r2SCAN predicts that Cu5Sn (No. 216) has a copper 3d density of states at the Fermi energy per eV per copper atom of 0.14, a tin 5s density of states at the Fermi energy per eV per tin atom of 0.073 and a tin 5p density of states at the Fermi energy per eV per tin atom of 0.81.